First-principles data

| Crystal | Symmetry | Case | Theory | Result |
|---|---|---|---|---|
| HfTiIr2Co2Zn2 | P-4m2 | neutral Co vacancy, 32-atom cell | HSE06 hybrid DFT | density of states N(E) averaged over approximately EF ± 0.4 eV 0.231 states/eV per atom |
| HfAuCu₄ | F4̄3m | point defect Nb_Hf, 1 in 4 | HISS | density of states N(E) averaged over approximately EF ± 0.4 eV 0.329 states/eV per atom |
| Ti₃VO₈ | Immm | - | DFT (PBEsol) | density of states N(E) averaged over approximately EF ± 0.4 eV 0.308 states/eV per atom; spin polarization near the Fermi level 79.10 %; maximum local spin moment 0.831 Bohr magnetons |
| Ta₂MoGa | P4/mmm | - | DFT (PBEsol) | density of states N(E) averaged over approximately EF ± 0.4 eV 0.589 states/eV per atom |